Calculated properties

* tetragonal Ga₂PN [P4̄m2, tetragonal]: DFT (LDA) conventional cell volume 61.57 Å³, number of formula units Z 1
* holmium aluminate perovskite: r2SCAN+U conventional cell volume (Z = 4) 201.2 Å³
* tetragonal VO₂ (vanadium dioxide) [P4₂/nmc, tetragonal]: DFT (PBE) conventional cell volume 85.86 Å³, number of formula units Z 2, volume per atom 14.31 Å³
* orthorhombic Ir₃V [Pmmn, orthorhombic]: DFT (PBEsol) conventional cell volume (8 atoms) 109.1 Å³
* KAs3O4Cl2 [P1]: r2SCANh conventional cell volume (10 atoms) 215.3 Å³
* monoclinic Ru₃Cu₂O₈ [C2/m, monoclinic]: MACE-MPA-0 (machine-learned potential) (remark: doubtful: it relaxed to a cell whose proportions differ from the given one's by over 8%) conventional cell volume (26 atoms) 294.3 Å³, volume per atom 11.32 Å³
* rhombohedral Al₆Ca₁₀Ge₉ [R3̄m, rhombohedral]: DFT (r2SCAN) conventional cell volume (hexagonal axes) 3507 Å³, number of atoms in the cell 150
* GeSiO4 [C2221]: DFT (PBEsol) conventional cell volume (24 atoms) 351.3 Å³, volume per atom 14.64 Å³
* RbGaBrCl2 [P1]: DFT (r2SCAN) conventional cell volume 339.9 Å³, number of atoms in the cell 10
* tetragonal Ga₃InBa [I4mm, tetragonal]: DFT (r2SCAN) conventional cell volume 244.7 Å³, number of atoms in the cell 10, volume per atom 24.47 Å³
* hexagonal IrLi [P6₃/mmc, hexagonal]: r2SCAN+rVV10 conventional cell volume 52.56 Å³, number of formula units Z 2, volume per atom 13.14 Å³
* hexagonal Sn₃CuZr₅ [P6₃/mcm, hexagonal]: DFT (PBEsol) conventional cell volume 369.7 Å³, number of formula units Z 2
* tetragonal La₂Sb [I4/mmm, tetragonal]: DFT (PBE) conventional cell volume 395.3 Å³, number of atoms in the cell 12
* Ag2Ga2TeS3 [C2]: DFT (r2SCAN) conventional cell volume (16 atoms) 376.8 Å³
* copper(I) chloride-IV: DFT (r2SCAN) conventional cell volume (Z = 8) 276.3 Å³, volume per atom 17.27 Å³
* tetragonal CaGeN [P4/nmm, tetragonal]: hybrid DFT (HSE06) conventional cell volume (Z = 2) 95.09 Å³
* tetragonal WS₃ (tungsten trisulfide) [P4/ncc, tetragonal]: DFT (LDA) conventional cell volume (Z = 4) 360.0 Å³
* trigonal In₂Ti₆N [P3̄m1, trigonal]: r2SCAN+SOC conventional cell volume 146.0 Å³, number of formula units Z 1
* monoclinic FeOsP₄ [P2/m, monoclinic]: hybrid DFT (HSE06) conventional cell volume (Z = 1) 81.11 Å³, volume per atom 13.52 Å³
* rhombohedral Ta₅TiGe₃ [R3, rhombohedral]: HISS conventional cell volume (hexagonal axes) 479.1 Å³, number of formula units Z 3
* rhombohedral Ni₁₃Mg₂Ca₃ [R3̄m, rhombohedral]: DFT (r2SCAN) conventional cell volume (hexagonal axes) 743.0 Å³, number of formula units Z 3
* rhombohedral SrTiO₃ (strontium titanate) [R3̄, rhombohedral]: hybrid DFT (HSE06) conventional cell volume (hexagonal axes, Z = 6) 394.9 Å³
* V3S5 [P-1]: DFT (r2SCAN) conventional cell volume 283.0 Å³, number of atoms in the cell 16
* monoclinic BiIn₂O₅ [C2/c, monoclinic]: DFT (r2SCAN) conventional cell volume 454.3 Å³, number of atoms in the cell 32, volume per atom 14.20 Å³